Simulation summary

## Y5Ir4Cu (P4/mmm, no. 123)
DFT-r2SCAN results
color coordinate L*: 77
a* (CIELAB colour): 8
CIE b*: 20
CIELAB chroma C*: 22

## Sc2TiAl9 (P4/mmm, no. 123)
DFT-r2SCAN results
formation energy: -0.46 eV per atom

## Ag2HgSiS4 (Pmn21), (120) surface, ending in Ag over S, Hg (out of HgS), S (out of HgS) and S, from the bulk band edges
DFT-r2SCAN results
surface ionization energy: 5.49 eV

## AlVMoO7 (Pnma)
DFT-r2SCAN results
Fröhlich polaron coupling constant for holes: 5.33
hole polaron stabilization energy: 440 meV
average LO phonon energy: 76 meV

## TaNbAsP (Cm), 1 + 1 superlattice
PET-MAD-S 1.6 (machine-learned potential) results
bulk modulus B_0: 163 GPa

## Hf3CoGa3Ge2 (P-62m, no. 189)
DFT-r2SCAN results
minimum Co–Ga interatomic distance: 2.48 Å
minimum Hf–Co interatomic distance: 2.59 Å
minimum Ga–Ge interatomic distance: 2.62 Å

## Cd5S3Se2 (Immm)
DFT-HSE06 results
atomic volume: 21.4 A^3/atom

## Te3As4 (R-3m, no. 166), phosphorus substitutional on arsenic (P_As) (3-fold site), 1 in 16
SevenNet-0 (machine-learned potential) results
remark: doubtful: it includes the strain energy of another functional's geometry
substitution energy: 0.37 eV

## NaCePdSe3 (P2_1/m, no. 11)
r²SCAN+rVV10 results
ε″ (interband, 0.5 eV): 6.0
ε″ (interband, 0.75 eV): 5.6
ε″ (interband, 1 eV): 7.9
ε″ (interband, 1.25 eV): 7.2
ε″ (interband, 1.5 eV): 7.1
ε″ (interband, 2 eV): 6.5

## Ca5(BO3)3F (Cm, no. 8)
DFT-r2SCAN results
remark: signs depend on the cell's orientation
ionic contribution to the electro-optic coefficient r13: 0.75 pm/V
ionic contribution to the electro-optic coefficient r11: 0.88 pm/V
ionic contribution to the electro-optic coefficient r33: 0.70 pm/V
ionic contribution to the electro-optic coefficient r51: 0.29 pm/V
ionic contribution to the electro-optic coefficient r31: 0.52 pm/V
ionic contribution to the electro-optic coefficient r42: 0.82 pm/V

## LaBiO2Te (I4mm, no. 107)
r²SCAN+SOC results
spin-splitting energy ΔE (VB): 0.00 meV
SOC-induced conduction-band spin splitting: 13 meV
spin-splitting strength α in the conduction band: 0.58 eV Å

## osmium digermanide (C2/m, no. 12), electrons in the conduction band
r²SCAN+SOC results
remark: The undoped crystal's own electrons and holes change the coefficient by 10 μV/K or more up to 10²⁰ per cm³ at 300 K, up to 10²⁰ at 600 K and up to 10²¹ at 900 K, and the second set's often at heavier doping and lower temperature too. Those values, of which some even have their sign reversed, hang on the overlap, and on giving electrons and holes the same relaxation time. HSE06 gives these bands a gap of 0.22 eV
highest power factor normalised by the relaxation time at 300 K: 7.6 ×10¹⁰ W/(m K² s)
highest power factor normalised by the relaxation time at 600 K: 24 ×10¹⁰ W/(m K² s)
highest power factor normalised by the relaxation time at 900 K: 30 ×10¹⁰ W/(m K² s)

## Ca2N2S (C2/c)
r²SCAN and HSE06 results
static dielectric constant κ: 13.9

## TaCoRh2 (P4/mmm, no. 123)
DFT-r2SCAN results
DOS at the Fermi level: 0.51 per eV per atom

## Tl2PbHfS4 (C2/c, no. 15)
r²SCAN+rVV10 shifted to the HSE06 gap results
static index of refraction (electronic only): 2.99
electronic part of the relative permittivity (ε_el): 8.97
index of refraction at 589 nm: 3.40
double refraction at long wavelengths: 0.069
birefringence value (Δn) at λ = 589 nm: 0.101
optical absorption edge at 1 μm⁻¹ (direct transitions only): 2.41 eV

## SrPbW2S8 (I-4)
DFT-PBEsol results
remark: doubtful
effective mass of electrons: 1.54 mₑ